Calculated properties

Q: What does PBEsol+SOC give for In incorporated on the Co sublattice in CoGa$_2$S$_4$ (space group I-4) (12.5% In substitution)?
A: The net spin moment of the cell is 19.99 μB, the largest spin moment on one atom is 2.166 μB and the largest orbital moment on one atom, in size is 0.177 μB.

Q: What does DFT (PBEsol) give for S incorporated on the Cl sublattice in Cu$_2$Te$_2$O$_5$Cl$_2$ (space group P-4) (12.5% S substitution) (remark: not the ground state)?
A: The net spin moment of the cell is 7 μB and the largest spin moment on one atom is 0.580 μB.

Q: What does HSE06 hybrid DFT give for a neutral interstitial F atom in BaSrFeO$_4$ (space group Cmcm) (calculated in a cell of 28 atoms)?
A: The net spin moment of the cell is 17 μB and the largest spin moment on one atom is 3.956 μB.

Task: estimate the HSE06 hybrid DFT result for P incorporated on the S sublattice (site 1 of 2) in ordered CuAlS$_{1.5}$Te$_{0.5}$ (space group C2) (on 1 of 12 sublattice sites) (remark: doubtful).
Answer: net spin moment of the cell 1 μB

Q: What does r2SCANh give for a neutral vacancy on the B sublattice in B$_4$PAsSb$_2$ (space group I-42m) (calculated in a cell of 32 atoms) (remark: doubtful)?
A: The net spin moment of the cell is 0.250 μB and the largest spin moment on one atom is 0.051 μB.

Q: What does r2SCAN+D3(BJ) give for In incorporated on the Sn sublattice in KSnH (space group P-1) (on 1 of 12 sublattice sites)?
A: The net spin moment of the cell is 1 μB and the largest spin moment on one atom is 0.018 μB.

Task: estimate the r2SCAN meta-GGA result for a neutral vacancy on the N sublattice (site 6 of 8) in ordered In$_{0.5}$Ga$_{0.125}$Al$_{0.375}$N (space group Cm) (calculated in a cell of 32 atoms) (remark: doubtful).
Answer: net spin moment of the cell 0.249 μB and largest spin moment on one atom 0.028 μB

Q: What does WC give for Ti incorporated on the vanadium sublattice in V$_2$OF$_4$ (space group P-1) (on 1 of 8 sublattice sites)?
A: The net spin moment of the cell is 15 μB and the largest spin moment on one atom is 2.506 μB.

Q: What does HSE06 hybrid DFT give for Fe substituting for Ca in CaTi2O4 (space group Cmcm) (1 in 6)?
A: The net spin moment of the cell is 4 μB and the largest spin moment on one atom is 3.538 μB.

Task: estimate the WC result for Co incorporated on the Ru sublattice in ZrRuIrAl (space group F-43m) (on 1 of 8 sublattice sites).
Answer: net spin moment of the cell 0.997 μB and largest spin moment on one atom 0.951 μB

Q: What does DFT (PBEsol) give for As incorporated on the Te sublattice (site 2 of 2) in ordered Mg$_{0.5}$Cd$_{0.5}$S$_{0.25}$Te$_{0.75}$ (space group C2) (on 1 of 12 sublattice sites) (remark: doubtful: the moment doesn't fit the electron count, so bands are partly filled on this k-mesh)?
A: The net spin moment of the cell is 0.889 μB and the largest spin moment on one atom is 0.310 μB.

Task: estimate the r2SCAN meta-GGA result for S incorporated on the O sublattice (next to 1 V) in CaV$_2$O$_5$ (space group Pmmn) (on 1 of 20 sublattice sites) (remark: not the ground state).
Answer: net spin moment of the cell 8 μB and largest spin moment on one atom 0.943 μB

Q: What does r2SCAN meta-GGA give for P incorporated on the S sublattice (site 1 of 3) in La$_3$MnGaS$_7$ (space group P6$_3$) (on 1 of 14 sublattice sites) (remark: not the ground state)?
A: The net spin moment of the cell is 9 μB and the largest spin moment on one atom is 4.216 μB.

Task: estimate the rev-vdW-DF2 result for Sb substituting for S in K2WO3S (space group P-1) (1 in 4).
Answer: net spin moment of the cell 1.001 μB and largest spin moment on one atom 0.283 μB

Task: estimate the DFT (PBEsol) result for Ti substituting for Al (site 1 of 2) in InYAl2N4 (space group P3m1) (under +3% of biaxial strain in the (0001) plane (on the ordered crystal's own axes), 1 in 8) (remark: doubtful: the moment doesn't fit the electron count, so bands are partly filled on this k-mesh).
Answer: net spin moment of the cell 0.556 μB and largest spin moment on one atom 0.154 μB

Task: estimate the PBEsol+SOC result for Ca incorporated on the Ti sublattice in ramsdellite TiO$_2$ (space group Pnma) (25% Ca substitution).
Answer: net spin moment of the cell 1.999 μB, largest spin moment on one atom 0.858 μB and largest orbital moment on one atom, in size 0.003 μB

Task: estimate the r2SCAN+D3(BJ) result for a neutral vacancy on the Se sublattice in ordered MoSSe$_{0.5}$Te$_{0.5}$ (space group P-6m2) (calculated in a cell of 36 atoms).
Answer: net spin moment of the cell 0.084 μB and largest spin moment on one atom 0.022 μB

Q: What does DFT-LDA give for a neutral P vacancy (next to 4 Ga) in Ga3AlP3Sb (space group R3m) (32-atom cell) (remark: doubtful: the moment doesn't fit the electron count, so bands are partly filled on this k-mesh)?
A: The net spin moment of the cell is 0.538 μB and the largest spin moment on one atom is 0.138 μB.

Task: estimate the DFT-LDA result for Cl incorporated on the O sublattice (site 3 of 4) in Na$_2$Ca$_2$C$_3$O$_9$ (space group Amm2) (11.1% Cl substitution).
Answer: net spin moment of the cell 1 μB and largest spin moment on one atom 0.293 μB

Q: What does r2SCAN0 give for Co incorporated on the Au sublattice in Ba$_3$Au$_2$Zn$_2$As$_4$ (space group P-3m1) (on 1 of 6 sublattice sites)?
A: The net spin moment of the cell is 2 μB and the largest spin moment on one atom is 1.955 μB.

Q: What does WC give for Bi incorporated on the Te sublattice in a sheet of TeSe$_2$ (on 1 of 12 sublattice sites)?
A: The net spin moment of the cell is 1 μB and the largest spin moment on one atom is 0.775 μB.

Q: What does HISS give for a neutral In antisite on the P site (site 1 of 4) in ordered In$_{0.25}$Al$_{0.75}$P (space group R3m) (calculated in a cell of 32 atoms) (remark: doubtful)?
A: The net spin moment of the cell is 0.500 μB and the largest spin moment on one atom is 0.060 μB.

Task: estimate the HSE06 hybrid DFT result for N incorporated on the O sublattice (site 1 of 3) in Mg$_3$MnO$_4$ (space group Pmmm) (on 1 of 16 sublattice sites) (remark: doubtful).
Answer: net spin moment of the cell 0.000 μB and largest spin moment on one atom 4.515 μB

Task: estimate the MS0 result for a neutral Co antisite on the Al site in CoAl$_2$TeO$_8$ (space group Cmmm) (calculated in a cell of 24 atoms).
Answer: net spin moment of the cell 2 μB and largest spin moment on one atom 0.575 μB